At the r2SCAN+rVV10 level, rhombohedral Sc2GeSe (R-3m) shows a first-step O2 uptake by mass of 2.0 %.